Q: What does DFT-PBE give for Ga₂PAs (P3m1)?
A: The volume of the unit cell is 267.3 Å³ and the number of formula units Z is 3.

Task: estimate the r2SCAN+U result for Pu₃CaRb₄O₈ (R3̄m).
Answer: unit cell volume (hexagonal axes) 866.4 Å³ and number of formula units Z 3

Q: What does HISS+SOC give for TiZr₄YGe₄ (P4/m)?
A: The unit cell volume (10 atoms) is 194.3 Å³.

Q: What does DFT-r2SCAN give for InSc₃Te₆ (R3)?
A: The unit cell volume (hexagonal axes) is 934.2 Å³ and the number of formula units Z is 3.

Task: estimate the HSE06+D3(BJ) result for SOI₂ (P2₁/m).
Answer: volume of the unit cell (8 atoms) 235.0 Å³ and volume per atom 29.37 Å³

Task: estimate the DFT-r2SCAN result for Au₃RhLa₂ (Pmm2).
Answer: cell volume V 145.3 Å³, number of atoms in the cell 6 and volume per atom 24.22 Å³

Task: estimate the r2SCAN+rVV10 result for InBiSe₂ (C2/m).
Answer: conventional cell volume (Z = 4) 482.2 Å³

Q: What does PET-OMAD-S (machine-learned potential) give for Ga2NP (Pmn21)?
A: The cell volume V (Z = 2) is 121.9 Å³ and the volume per atom is 15.24 Å³.

Task: estimate the DFT-PBE result for SnRuSr₂O₆ (I4/m).
Answer: conventional cell volume 266.0 Å³, number of atoms in the cell 20 and volume per atom 13.30 Å³

Task: estimate the DFT-PBEsol result for CoNb₂ (I4/mcm).
Answer: cell volume V 180.8 Å³ and number of formula units Z 4

Q: What does r2SCAN+rVV10 give for OsRu₂CeB₂ (Cmmm)?
A: The cell volume is 157.7 Å³ and the number of formula units Z is 2.

Q: What does PET-MAD-S 1.6 (machine-learned potential) give for PdZrHfAg (P4mm)?
A: The unit cell volume is 76.46 Å³, the number of atoms in the cell is 4 and the volume per atom is 19.11 Å³.